Fr3Al2H9 (#194)
functional: r2SCAN meta-GGA
calculated smallest valence-to-conduction band separation at the same k-point: 3.62 eV
calculated band gap with SOC: 3.56 eV
calculated lowest direct bandgap including spin-orbit interaction: 3.58 eV

Tl2AmP4O12 (#82)
functional: r2SCAN meta-GGA
E_above_hull: 41 meV per atom
cohesive energy (E_coh): 5.14 eV/atom
density ρ: 5.43 g/cc
ΔEf with SOC: -2.261 eV/atom

fergusonite yttrium tantalate (#15), +3% [100] uniaxial strain, lateral dimensions fixed
functional: HSE06+BSE
binding energy of the first direct exciton: 0.859 eV
photon energy of the first optically allowed exciton resonance: 5.417 eV
index of refraction at 589 nm (excitons included): 2.147

Nb3Si (#82), isolated P solute atom
functional: r2SCAN meta-GGA
remark: it replaces Si
solution energy E_sol at solute saturation: -0.13 eV
change in volume on solute incorporation: -2.0 Å³ per solute atom

Nb6Zn7 (#166), isolated Cu solute atom
functional: r2SCAN meta-GGA
remark: it replaces Zn
solution energy E_sol at solute saturation: 0.05 eV
change in volume on solute incorporation: -1.9 Å³ per solute atom

Ga2SiS (#122)
functional: r2SCAN meta-GGA
remark: signs depend on the cell's orientation
linear electrooptic coefficient r63 (electronic only): 2.88 pm/V
linear electrooptic coefficient r41 (electronic only): 2.66 pm/V

Ti8CrGe2 (#71)
functional: r2SCAN meta-GGA
absolute value of eQV_zz/h at the germanium nucleus: 14.5 MHz
highest zero-field quadrupole resonance frequency of the Ge nuclei: 2.24 MHz

Nd2NCl3 (Pbcn)
functional: r2SCAN meta-GGA
highest polar LO phonon frequency: 569 cm^-1

germanium disulfide (GeS2) (#122), Sb substitutional on Ge
functional: r²SCAN with HSE06 band edges
transition level ε(0/1+) measured from the VBM: 1.73 eV
transition level ε(0/1+) measured down from the CBM: 1.97 eV
transition level ε(1-/0) measured from the VBM: 1.97 eV
transition level ε(1-/0) measured down from the CBM: 1.73 eV

MoPtPd (Imm2)
functional: rSCAN
electronic density of states near the Fermi level (within about 0.4 eV): 0.622 states/eV per atom

cesium hexafluoroaurate (CsAuF6) (#148), -3% (10-10) biaxial strain
functional: DFT (PBEsol)
static dielectric constant ε0: 5

Mg4Ir2B3 (C2/m)
functional: r2SCAN meta-GGA
mean imaginary dielectric constant ε₂ due to interband transitions at wavelengths of 800 to 2500 nm: 17

ZrTi2Mn (#123)
functional: r2SCAN meta-GGA
G: 47.0 GPa
E: 126 GPa
negative ratio of transverse to axial strain: 0.34
density ρ: 6.04 g/cc
incompressibility K: 125 GPa
universal elastic anisotropy index: 0.68

NiAgCu3 (#160)
functional: r2SCAN meta-GGA
unit cell dimension a: 2.619 angstrom
c lattice constant: 31.59 angstrom
density ρ: 9.485 g/cc
avg. NN distance rNN: 2.519 angstrom
minimum nearest-neighbour distance: 2.473 angstrom

Tl3SbS3 (#160), missing S atom
functional: DD-RSH-CAM
remark: further charges may be stable
transition level ε(1+/2+) measured from the VBM: 0.87 eV
transition level ε(1+/2+) measured down from the CBM: 1.11 eV
transition level ε(0/1+) measured from the VBM: 1.05 eV
transition level ε(0/1+) measured down from the CBM: 0.94 eV

K2AuBr2Cl2 (Cmmm)
functional: optB86b-vdW
volume: 30 Å^3/atom

Zr3Ta3FeGa2 (P-62m)
functional: r2SCAN meta-GGA
DOS at EF: 0.70 per eV per atom

MgZn4Se5 (#160)
functional: HSE06 hybrid DFT
calculated direct gap Eg,dir: 2.529 eV
hole effective mass (harmonic mean over directions): 0.352 m_e

Cs2UO2(NO3)4 (#14)
functional: r²SCAN+rVV10
magnetic moment per atom: 0.0 Bohr magnetons per atom

HfTiV2Se2Te6 (#1)
functional: HSE06+D3(BJ)
remark: doubtful: it includes the strain energy of another functional's geometry
formation energy from the elements: -0.8 eV/atom

MgW2O6 (P42/mnm)
functional: HSE06 hybrid DFT
calculated smallest valence-to-conduction band separation at the same k-point: 2.31 eV
calculated band gap with SOC: 1.95 eV

Ca0.9Sr0.1MoO4 (#88), randomly substituted solid solution
functional: r2SCAN meta-GGA
volume: 13 Å^3/atom

orthorhombic BTO
functional: RS-DDH
calculated band-gap energy: 4.0 eV
observed: BaTiO3 (perovskite, P4mm): band gap 3.3 eV (approximate)

Mn2NiMoO6 (#146), under 4 GPa pressure
functional: r2SCAN meta-GGA
remark: doubtful
change in cell volume: -2.011 %

Li4SrP2 (#166), Na substitutional on Sr
functional: r²SCAN with HSE06 band edges
transition level ε(1-/0) measured from the VBM: 0.04 eV
transition level ε(1-/0) measured down from the CBM: 1.61 eV

PdV2O6 (#15), absolute temperature 300 K
functional: r2SCAN meta-GGA
lattice component of thermal conductivity (κl): 3.8 W/mK
lattice thermal conductivity without isotope scattering: 3.9 W/mK
phonon thermal conductivity for a grain size of 100 nm: 3.2 W/mK
phonon thermal diffusivity: 1.8 mm²/s
CV per unit volume: 2.17 MJ/(m³ K)
heat-capacity-weighted mean anharmonic linewidth relative to frequency (%): 2.7

Cu2Ga2TeS3 (#5)
functional: r2SCAN meta-GGA
remark: signs depend on the cell's orientation
piezoelectric matrix element e14 (stress-charge form): 0.01 C/m2
piezoelectric matrix element e16 (stress-charge form): 0.01 C/m2
piezoelectric matrix element e21 (stress-charge form): -0.02 C/m2
piezoelectric matrix element e22 (stress-charge form): -0.02 C/m2
piezoelectric matrix element e23 (stress-charge form): -0.06 C/m2
piezoelectric matrix element e25 (stress-charge form): 0.01 C/m2

CsMg3ZnAs3 (#25)
functional: r²SCAN+rVV10
number of 4p electrons per arsenic atom in filled states: 4.9
arsenic 4p band centre (filled states only, valence band top at zero): -1.81 eV

LaZn2Sb2 (#63)
functional: r2SCAN meta-GGA
mean atoms-in-molecules (AIM) basin volume for La: 23.4 Å3
mean atoms-in-molecules (AIM) basin volume for Zn: 16.8 Å3
mean atoms-in-molecules (AIM) basin volume for Sb: 32.5 Å3

cubic ZnTe(110) covered by cubic GaSb(110)
functional: r²SCAN+rVV10
Ev(GaSb) - Ev(ZnTe): 0.66 eV
observed: the interface of GaSb with ZnTe: valence band offset 0.34 eV (GaSb's edge is the higher, (110) face, crystalline ZnTe on GaSb(110), photoemission)

Hf2NSe (P63/mmc)
functional: HSE06 hybrid DFT
electronic density of states near the Fermi level (within about 0.2 eV): 0.347 states/eV per atom

ammonium bromide (NH4Br) (#215)
functional: optB86b-vdW
density ρ: 2.55 g/cc
energy relative to the most stable decomposition products: -91 meV per atom
observed: NH4Br (solid, Pm-3m): density 2.429 g/cm³ (298 K, cubic)